First-principles data

| Compound | Method | Remark | Result | measured |
|---|---|---|---|---|
| γ-Mg₂GeO₄(110) on cubic Ge(110) | r²SCAN+rVV10 with HSE06 band edges | - | valence offset (film less substrate) -3.49 eV; conduction offset (film less substrate) 1.09 eV | - |
| cubic NaBr(100) on cubic SrS(100) | r²SCAN+rVV10 with HSE06 band edges | - | valence offset (film less substrate) -1.47 eV; conduction offset (film less substrate) 0.450 eV | - |
| zinc-blende AgI(110) on tetragonal InGaSb₂(112) [zincblende (110)], coincidence cell 2 | HSE06 | not checked against measurements | valence offset (film less substrate) -1.22 eV; conduction offset (film less substrate) 0.94 eV | - |
| monoclinic Ga₂O₃(100) on tetragonal AuI(001) | r²SCAN+rVV10 with HSE06 band edges | - | valence offset (film less substrate) -2.89 eV; conduction offset (film less substrate) -0.819 eV | - |
| P2/c InTaO4(010) on Cmce KO(111) | r²SCAN+rVV10 with HSE06 band edges | - | valence offset (film less substrate) -3.14 eV; conduction offset (film less substrate) -2.02 eV | - |
| cubic ScAuSn(110) on cubic BaF₂(110) | r²SCAN+rVV10 with HSE06 band edges | - | valence offset (film less substrate) 6.09 eV; conduction offset (film less substrate) -2.59 eV | - |
| tetragonal CaMoO₄(001) on K2NiF4-type Ba₂ZrS₄(001) | r²SCAN+rVV10 with HSE06 band edges | - | valence offset (film less substrate) -3.02 eV; conduction offset (film less substrate) 0.44 eV | - |
| rhombohedral AlF₃(10-14) on orthorhombic AlTaO₄(010) | r²SCAN+rVV10 with HSE06 band edges | - | valence offset (film less substrate) -3.21 eV; conduction offset (film less substrate) 2.55 eV | - |
| monoclinic HfS₃(001) on cubic MgSe₂(110) | r²SCAN+rVV10 with HSE06 band edges | - | valence offset (film less substrate) -1.07 eV; conduction offset (film less substrate) -1.80 eV | - |
| orthorhombic BaZnF₄(010) on SiO₂(100) (I-42d) | r²SCAN+rVV10 with HSE06 band edges | - | valence offset (film less substrate) 0.743 eV; conduction offset (film less substrate) 0.0823 eV | - |
| F-43m BAs(110) on Pnma SrSnO3(001) | r²SCAN+rVV10 with HSE06 band edges | - | valence offset (film less substrate) 3.73 eV; conduction offset (film less substrate) 1.91 eV | - |
| P-3m1 La2O3(0001) on I4/mmm SnF4(001) | r²SCAN+rVV10 with HSE06 band edges | - | valence offset (film less substrate) 4.72 eV; conduction offset (film less substrate) 4.45 eV | - |
| rhombohedral Al₆Ge₅(11-20) on cubic Si(111) | r²SCAN+rVV10 with HSE06 band edges | - | valence offset (film less substrate) 0.290 eV | - |
| cubic perovskite RbGeI₃(110) on cubic Ge(100), coincidence cell 4 | r²SCAN+rVV10 with HSE06 band edges | - | valence offset (film less substrate) -0.315 eV; conduction offset (film less substrate) -0.628 eV | - |
| Pm-3m Ca3PN(100) on Fm-3m CaO(100) | r²SCAN+rVV10 with HSE06 band edges | - | valence offset (film less substrate) 2.80 eV; conduction offset (film less substrate) -0.889 eV | - |
| Pnma SrV2O6(100) on R-3m Sr2NI(0001) | r²SCAN+rVV10 with HSE06 band edges | - | valence offset (film less substrate) -3.20 eV; conduction offset (film less substrate) -1.79 eV | - |
| cubic InAs(110) on chalcopyrite AgAlTe₂(110) | r²SCAN+rVV10 with HSE06 band edges | not checked against measurements | valence offset (film less substrate) 0.22 eV; conduction offset (film less substrate) -1.45 eV | - |
| hexagonal BeO(10-10) on half-Heusler LiAlGe(100) | r²SCAN+rVV10 with HSE06 band edges | - | valence offset (film less substrate) -5.58 eV; conduction offset (film less substrate) 3.69 eV | - |
| cubic AlAs(110) on tetragonal CuAlSe₂(110), coincidence cell 3 | r²SCAN+rVV10 | this method missed its lab check | valence offset (film less substrate) -0.15 eV; conduction offset (film less substrate) 0.01 eV | - |
| rhombohedral Ca₂AsI(10-11) on tetragonal CuGaSe₂(110) | r²SCAN+rVV10 with HSE06 band edges | - | valence offset (film less substrate) 0.548 eV; conduction offset (film less substrate) 1.29 eV | - |
| bixbyite Gd₂O₃(110) on tetragonal BaSrTi₂O₆(100) [perovskite (110)] | r²SCAN+rVV10 with HSE06 band edges | 4f levels left out | valence offset (film less substrate) 0.0205 eV; conduction offset (film less substrate) 2.11 eV | - |
| B3 BeTe(110) on tetragonal AlInP₂(112) [zincblende (110)], coincidence cell 4 | r²SCAN+rVV10 | this method missed its lab check | valence offset (film less substrate) 0.30 eV; conduction offset (film less substrate) 0.53 eV | - |
| R-3m NaHoS2(10-14) on I4/mmm BaO2(001) | r²SCAN+rVV10 with HSE06 band edges | 4f levels left out | valence offset (film less substrate) 1.27 eV; conduction offset (film less substrate) 0.52 eV | - |
| cubic Ge(110) on rhombohedral BaTiO₃(11-20) | r²SCAN+rVV10 with HSE06 band edges | - | valence offset (film less substrate) 3.66 eV; conduction offset (film less substrate) 0.66 eV | the interface of Ge with BaTiO3: conduction band offset 0.1 eV (in size, approximate; epitaxial a-axis film on Ge with half-monolayer Sr template) |
| Fm-3m K2S(111) on F-43m InSb(110) | r²SCAN+rVV10 with HSE06 band edges | - | valence offset (film less substrate) -0.37 eV; conduction offset (film less substrate) 2.90 eV | - |
| orthorhombic BaCeO₃(010) on cubic SnTe(100) | r²SCAN+rVV10 with HSE06 band edges | - | valence offset (film less substrate) -2.86 eV; conduction offset (film less substrate) 0.779 eV | - |
| tetragonal BaTiO₃(110) on orthorhombic Bi₂GeO₅(110) | r²SCAN+rVV10 with HSE06 band edges | - | valence offset (film less substrate) -0.926 eV; conduction offset (film less substrate) -1.17 eV | - |
| cubic GaP(110) on tetragonal Si₃Ge(112) [diamond structure (110)], coincidence cell 3 | r²SCAN+rVV10 with dielectric-dependent hybrid r²SCAN band edges | this method missed its lab check | valence offset (film less substrate) -0.72 eV; conduction offset (film less substrate) 0.78 eV | - |
| cubic Mg₂Sn(110) on tetragonal AgInSe₂(101) | r²SCAN+rVV10 with HSE06 band edges | - | valence offset (film less substrate) 1.50 eV; conduction offset (film less substrate) 0.66 eV | - |
| cubic CsCl(110) on cubic BaSnO₃(110) | r²SCAN+rVV10 with HSE06 band edges | - | valence offset (film less substrate) -0.657 eV; conduction offset (film less substrate) 3.35 eV | - |
| cubic Si(110) on rhombohedral BiAlO₃(11-20) | r²SCAN+rVV10 with HSE06 band edges | - | valence offset (film less substrate) 2.76 eV; conduction offset (film less substrate) 0.196 eV | - |
| orthorhombic LaAsTe(101) on tetragonal BaTe₃(100) | r²SCAN+rVV10 with HSE06 band edges | - | valence offset (film less substrate) 0.45 eV; conduction offset (film less substrate) -0.47 eV | - |